First-principles data

HSE06 predicts that rhombohedral Ta2GaSi in R3m has a unit-cell volume (hexagonal axes, 12 atoms) of 207.8 Å³ and a volume per atom of 17.32 Å³.

r2SCAN gives triclinic Nb3Ni2Rh4B6 in P1 a unit-cell volume (Z = 1) of 160.8 Å³.

r2SCAN+rVV10 predicts that triclinic C16H13IN2S in P-1 has a unit-cell volume (66 atoms) of 729.3 Å³.

HSE06 gives rhombohedral YCu3S3 in R-3 a unit-cell volume (hexagonal axes, Z = 6) of 748.4 Å³ and a volume per atom of 17.82 Å³.

PBEsol gives monoclinic In3S2 in C2/m a unit-cell volume of 238.0 Å³ and a number of formula units Z of 2.

PET-MAD-S 1.6+D3(BJ) (machine-learned potential) predicts that zinc blende indium antimonide has a unit-cell volume (8 atoms) of 275.3 Å³.

r2SCAN gives Pd3Pt12Cu in P4/mmm a unit-cell volume of 239.5 Å³ and a number of formula units Z of 1.

HSE06 gives hollandite-type KV4O8 a unit-cell volume of 290.2 Å³ and a number of atoms in the cell of 26.

Hartree-Fock gives LaNbO4 in P4/nbm a unit-cell volume of 173.8 Å³ and a number of formula units Z of 2.

PBEsol predicts that cubic LiPtIn2 in Fm-3m has a unit-cell volume of 276.1 Å³ and a number of atoms in the cell of 16.

r2SCAN predicts that Tl3SiTe3 in P-1 has a unit-cell volume (28 atoms) of 982.0 Å³.

PBE gives CaNiC2 in Cc a unit-cell volume of 407.7 Å³ and a number of formula units Z of 8.

SevenNet-l3i5 (machine-learned potential) predicts that orthorhombic Co5Ni3Ag2 in Amm2 has a unit-cell volume (20 atoms) of 248.4 Å³ and a volume per atom of 12.42 Å³.

r2SCAN gives cubic MgIrIn2 in Fm-3m a unit-cell volume of 289.9 Å³ and a number of formula units Z of 4.

r2SCAN gives Co3Ir7 in C2/m a unit-cell volume of 267.2 Å³, a number of atoms in the cell of 20 and a volume per atom of 13.36 Å³.

r2SCAN predicts that hexagonal Zr5AlPb3 in P63/mcm has a unit-cell volume of 401.0 Å³ and a number of formula units Z of 2.

BEEF-vdW predicts that rhombohedral BaLa2Pt in R3m has a unit-cell volume (hexagonal axes, 12 atoms) of 493.9 Å³.

LDA gives hexagonal Ba3AlN3 in P63/m a unit-cell volume (Z = 2) of 301.8 Å³.

r2SCAN gives orthorhombic PaP2O7 in P212121 a unit-cell volume (Z = 4) of 682.8 Å³.

PET-OMAD-S (machine-learned potential) gives rhombohedral Sc3AlN4 in R-3m a unit-cell volume (hexagonal axes, 24 atoms) of 250.1 Å³.

MACE-MPA-0 (machine-learned potential) gives tetragonal Al2O2Te in I4/mmm a unit-cell volume of 145.5 Å³ and a number of atoms in the cell of 10.

PBE+U predicts that orthorhombic GdAuIn4 in Cmcm has a unit-cell volume (Z = 4) of 600.0 Å³.

r2SCAN gives triclinic Cu3ZrO5 in P-1 a unit-cell volume of 203.2 Å³ and a number of atoms in the cell of 18.

r2SCAN gives RaNaAgSiS4 in C2 a unit-cell volume (16 atoms) of 392.0 Å³.